Crystal; Symmetry; Functional; Remark; Result
Na2MgSnTe4; I222; r2SCAN+rVV10; -; unit cell volume (16 atoms) 490.9 Å³
MnSi2; C2/m; r2SCAN; -; unit cell volume (12 atoms) 141.5 Å³
Sb3Te5; R-3m; r2SCAN+rVV10; -; "unit cell volume (hexagonal axes) 1534 Å³; number of formula units Z 6"
SrCaHf2O6; R3; r2SCAN; -; "unit cell volume (hexagonal axes) 422.7 Å³; number of formula units Z 3; volume per atom 14.09 Å³"
LaCuAcO4; I4mm; r2SCAN+rVV10; -; "unit cell volume (14 atoms) 194.2 Å³; volume per atom 13.87 Å³"
Ba2ScSnO6; Fm-3m; PBEsol; -; "unit cell volume 568.9 Å³; number of formula units Z 4"
zinc-blende aluminum antimonide; -; PBEsol; -; unit cell volume (Z = 4) 234.8 Å³
VNi; P4/mmm; r2SCAN; -; "unit cell volume 23.15 Å³; number of atoms in the cell 2"
CsAcSe2; P63/mmc; r2SCAN+rVV10; -; unit cell volume (8 atoms) 305.6 Å³
Al3MoO6; R32; r2SCAN+U; -; unit cell volume (hexagonal axes, Z = 12) 1112 Å³
Cu3TeS3Br; R3m; r2SCAN; -; "unit cell volume (hexagonal axes) 494.9 Å³; number of formula units Z 3"
In2AlGaN3Sb; Pm; r2SCAN; -; "unit cell volume 135.1 Å³; number of formula units Z 1; volume per atom 16.89 Å³"
4H-copper; P63/mmc; LAK; -; "unit cell volume 48.74 Å³; number of atoms in the cell 4"
MoNi14Si; P4/mmm; r2SCAN; -; "unit cell volume 172.5 Å³; number of atoms in the cell 16"
V2Mn3CoSn2; R3m; MACE-MPA-0 (machine-learned potential); -; "unit cell volume (hexagonal axes) 332.7 Å³; number of formula units Z 3"
AuSiP2; P-4m2; PET-OMat-S (machine-learned potential); -; unit cell volume (4 atoms) 79.63 Å³
SrLaPt2Sb2; P-3m1; OFR2; -; unit cell volume (Z = 1) 154.8 Å³
Ti3SiO6; P4/nmm; r2SCAN+U; -; "unit cell volume 285.8 Å³; number of formula units Z 2"
CoNiSn2; P-3m1; r2SCAN; -; "unit cell volume (4 atoms) 67.38 Å³; volume per atom 16.85 Å³"
Ra3Sc4O9; R-3m; r2SCAN; -; unit cell volume (hexagonal axes, Z = 3) 712.8 Å³
Y2La2ON3; Pm; SevenNet-l3i5 (machine-learned potential); -; "unit cell volume 130.8 Å³; number of atoms in the cell 8; volume per atom 16.35 Å³"
Y3BiSe6; P21/m; r2SCAN+rVV10; -; unit cell volume (20 atoms) 538.0 Å³
Gd6CoPt7; R-3; PBE+U; -; "unit cell volume (hexagonal axes) 891.2 Å³; number of formula units Z 3"
Ir3Ni2; I4/mmm; r2SCAN; -; "unit cell volume (10 atoms) 128.5 Å³; volume per atom 12.85 Å³"
YAg2GaSi; Cmcm; BEEF-vdW; -; "unit cell volume 390.5 Å³; number of formula units Z 4"
Sb3AsTe3; P21/m; r2SCAN+rVV10; -; unit cell volume (Z = 2) 439.0 Å³
Cr3Au; Cmmm; r2SCAN; "not the ground state; doubtful"; unit cell volume (8 atoms) 104.3 Å³
rock-salt hafnium monocarbide; -; RPBE+SOC; -; "unit cell volume 102.0 Å³; number of atoms in the cell 8; volume per atom 12.75 Å³"
V5WMo2; Pbam; r2SCAN; -; "unit cell volume 227.5 Å³; number of formula units Z 2; volume per atom 14.22 Å³"
Co3Cu; R-3m; r2SCAN; -; unit cell volume (hexagonal axes, Z = 3) 131.4 Å³
MnPt4Co4; I4/mmm; SevenNet-0 (machine-learned potential); -; "unit cell volume 241.2 Å³; number of formula units Z 2; volume per atom 13.40 Å³"
Au3Cu8; C2/m; PBEsol; -; "unit cell volume 285.3 Å³; number of atoms in the cell 22"